DFT results

r2SCAN+U predicts that barium bismuth manganese oxide (Ba3Bi2MnO9) (space group P-3m1) has a mean Bader charge (Ba) of 1.59 e, a mean Bader charge (Bi) of 2.33 e, a mean Bader charge (Mn) of 1.89 e and a mean Bader charge (O) of -1.26 e.
r2SCAN+rVV10 gives ordered RbI0.8Cl0.2 (space group Immm) a mean Bader charge (Rb) of 0.83 e, a mean Bader charge (I) of -0.82 e and a mean Bader charge (Cl) of -0.87 e.
r2SCAN meta-GGA gives Sc3Sb (space group Pmmn) a mean Bader charge (Sc) of 0.73 e and a mean Bader charge (Sb) of -2.18 e.
r2SCAN+rVV10 gives cesium tungsten sulfide (Cs2WS4) (space group P2_1/m) a mean Bader charge (Cs) of 0.83 e, a mean Bader charge (W) of 1.82 e and a mean Bader charge (S) of -0.87 e.
r2SCAN meta-GGA gives perovskite CsCaH3 a mean Bader charge (Cs) of 0.75 e, a mean Bader charge (Ca) of 1.52 e and a mean Bader charge (H) of -0.76 e.
r2SCAN meta-GGA predicts that calcium yttrium tin oxide (CaY2SnO6) (space group R3) has a mean Bader charge (Ca) of 1.57 e, a mean Bader charge (Y) of 2.23 e, a mean Bader charge (Sn) of 2.51 e and a mean Bader charge (O) of -1.43 e.
r2SCAN+rVV10 predicts that potassium yttrium plutonium selenide (K3Y2PuSe6) (space group C2/m) has a mean Bader charge (K) of 0.80 e, a mean Bader charge (Y) of 1.98 e, a mean Bader charge (Pu) of 1.75 e and a mean Bader charge (Se) of -1.35 e.
r2SCAN meta-GGA gives MgIn5 (space group P-6m2) a mean Bader charge (Mg) of 1.26 e and a mean Bader charge (In) of -0.25 e.
r2SCAN+rVV10 gives YSeCl (space group Pmmn) a mean Bader charge (Y) of 2.05 e, a mean Bader charge (Se) of -1.30 e and a mean Bader charge (Cl) of -0.75 e.
r2SCAN meta-GGA gives Lu3B5O12 (space group Pmna) a mean Bader charge (Lu) of 2.25 e, a mean Bader charge (B) of 2.43 e and a mean Bader charge (O) of -1.58 e.
r2SCAN meta-GGA gives VMnAl (space group I4mm) a mean Bader charge (V) of 0.40 e, a mean Bader charge (Mn) of -0.59 e and a mean Bader charge (Al) of 0.19 e.
r2SCAN+rVV10 predicts that Cu2ZnSnTe2Se2 (space group C2) has a mean Bader charge (Cu) of 0.31 e, a mean Bader charge (Zn) of 0.68 e, a mean Bader charge (Sn) of 0.98 e, a mean Bader charge (Te) of -0.43 e and a mean Bader charge (Se) of -0.71 e.
r2SCAN meta-GGA gives Cu2ZnO4 (space group I41/amd) a mean Bader charge (Cu) of 1.34 e, a mean Bader charge (Zn) of 1.38 e and a mean Bader charge (O) of -1.01 e.
r2SCAN meta-GGA predicts that neodymium palladium silicide (NdPd2Si2) (space group I4/mmm) has a mean Bader charge (Nd) of 1.62 e, a mean Bader charge (Pd) of -0.79 e and a mean Bader charge (Si) of -0.02 e.
r2SCAN+rVV10 predicts that CsAlP2Se3S4 (space group C2) has a mean Bader charge (Cs) of 0.84 e, a mean Bader charge (Al) of 2.32 e, a mean Bader charge (P) of 1.11 e, a mean Bader charge (Se) of -0.51 e and a mean Bader charge (S) of -0.96 e.
r2SCAN meta-GGA gives Zr6Fe7 (space group R-3m) a mean Bader charge (Zr) of 0.86 e and a mean Bader charge (Fe) of -0.74 e.
r2SCAN meta-GGA gives Mg2PtAg (space group Fm-3m) a mean Bader charge (Mg) of 1.60 e, a mean Bader charge (Pt) of -2.28 e and a mean Bader charge (Ag) of -0.92 e.
r2SCAN+U predicts that NaCrPuO6 (space group C2/c) has a mean Bader charge (Na) of 0.91 e, a mean Bader charge (Cr) of 2.18 e, a mean Bader charge (Pu) of 2.54 e and a mean Bader charge (O) of -0.94 e.
r2SCAN meta-GGA predicts that the La-Ni-Rh compound La3Ni7Rh2 (space group R-3m) has a mean Bader charge (La) of 1.27 e, a mean Bader charge (Ni) of -0.39 e and a mean Bader charge (Rh) of -0.53 e.
r2SCAN meta-GGA predicts that the Dy-Fe-Al compound Dy2Fe14Al3 (space group R-3m) has a mean Bader charge (Dy) of 1.56 e, a mean Bader charge (Fe) of -0.52 e and a mean Bader charge (Al) of 1.41 e.
r2SCAN meta-GGA predicts that the Ag-In-Ga compound Ag8InGa2 (space group C2/m) has a mean Bader charge (Ag) of -0.11 e, a mean Bader charge (In) of 0.44 e and a mean Bader charge (Ga) of 0.23 e.
r2SCAN meta-GGA gives Y2VNi9 (space group P4/mmm) a mean Bader charge (Y) of 1.49 e, a mean Bader charge (V) of 1.13 e and a mean Bader charge (Ni) of -0.46 e.
r2SCAN meta-GGA predicts that Na6VO5Br (space group F-43m) has a mean Bader charge (Na) of 0.86 e, a mean Bader charge (V) of 2.23 e, a mean Bader charge (O) of -1.30 e and a mean Bader charge (Br) of -0.89 e.
r2SCAN meta-GGA gives erbium rhodium germanide (ErRhGe) (space group Pnma) a mean Bader charge (Er) of 1.60 e, a mean Bader charge (Rh) of -1.07 e and a mean Bader charge (Ge) of -0.54 e.